scheelite-type SrMoO4 [No. 88], point defect C_O; r²SCAN with HSE06 band edges (remark: further charges may be stable); number of unpaired electrons (q = -2) 0.00
Bi6Ti3TeO18 [No. 1], point defect Va_Bi, Wyck. 1a, frac. coords. 0.28 0.48 0.61; r²SCAN with HSE06 band edges; number of unpaired electrons (q = +1) 0.00; number of unpaired electrons (q = 0) 1; number of unpaired electrons (q = -1) 0.00; number of unpaired electrons (q = -3) 0.00
Ge(TeO3)2 [P21/c], Al on Ge's site; r²SCAN with HSE06 band edges; number of unpaired electrons (q = +1) 0.00; number of unpaired electrons (q = 0) 1; number of unpaired electrons (q = -1) 0.00
Mg2BrCl3 [R-3m], Se on Br's site; r²SCAN+rVV10 with HSE06 band edges (remark: further charges may be stable); number of unpaired electrons (q = +3) 0.00; number of unpaired electrons (q = +1) 0.00; number of unpaired electrons (q = 0) 1; number of unpaired electrons (q = -1) 0.00
SbO2F [No. 9], point defect F_O, Wyck. 4a, frac. coords. 0.07 0.08 0.75; r²SCAN with HSE06 band edges (remark: further charges may be stable); number of unpaired electrons (q = +1) 0.00; number of unpaired electrons (q = 0) 1
LiCuCO3 [No. 14], point defect Va_Cu; r²SCAN with HSE06 band edges (remark: further charges may be stable); number of unpaired electrons (q = 0) 1; number of unpaired electrons (q = -1) 0.00
bismuth aluminum oxide Bi3Al5O12 [No. 230], point defect Bi_i; r²SCAN with HSE06 band edges; number of unpaired electrons (q = +4) 1; number of unpaired electrons (q = +3) 0.00; number of unpaired electrons (q = +1) 0.00; number of unpaired electrons (q = -1) 0.00; number of unpaired electrons (q = -3) 0.00
Li5La5Si4N12 [No. 117], point defect Al_Si; r²SCAN with HSE06 band edges (remark: further charges may be stable); number of unpaired electrons (q = 0) 1; number of unpaired electrons (q = -1) 0.00
Y2MoO3(SeO3)3 [No. 2], point defect Y_Mo; r²SCAN with HSE06 band edges (remark: further charges may be stable); number of unpaired electrons (q = +2) 1; number of unpaired electrons (q = -1) 0.00; number of unpaired electrons (q = -3) 0.00
BaPr2Sc2O7 [P42/mnm], Sc vacancy; r²SCAN with HSE06 band edges; number of unpaired electrons (q = +3) 0.00; number of unpaired electrons (q = +2) 1; number of unpaired electrons (q = +1) 0.00; number of unpaired electrons (q = -2) 1; number of unpaired electrons (q = -3) 0.00
BaMoO4 [P21/m], O vacancy, site 2e at 0.8 0.25 0.79; r²SCAN with HSE06 band edges (remark: further charges may be stable); number of unpaired electrons (q = +2) 0.00; number of unpaired electrons (q = +1) 1; number of unpaired electrons (q = 0) 0.00
Zn3(AsO4)2 [No. 14], point defect H_i; r²SCAN with HSE06 band edges (remark: further charges may be stable); number of unpaired electrons (q = +1) 0.00; number of unpaired electrons (q = 0) 1
CdAlSbS [R3m], Ni on Al's site; r²SCAN+rVV10 with HSE06 band edges; number of unpaired electrons (q = 0) 1; number of unpaired electrons (q = -1) 2
AuAsOS [P21], O vacancy, site 2a at 0.08 -0.08 0.47; r²SCAN with HSE06 band edges (remark: further charges may be stable); number of unpaired electrons (q = +2) 0.00; number of unpaired electrons (q = +1) 1; number of unpaired electrons (q = 0) 0.00
hexagonal GaTe [P63/mmc], F on Te's site; r²SCAN+rVV10 with HSE06 band edges; number of unpaired electrons (q = +1) 0.00; number of unpaired electrons (q = 0) 1; number of unpaired electrons (q = -1) 0.00
Er2MgSe4 spinel, point defect Va_Se; r²SCAN+rVV10 with HSE06 band edges (remark: further charges may be stable); number of unpaired electrons (q = +2) 0.00; number of unpaired electrons (q = +1) 1; number of unpaired electrons (q = 0) 0.00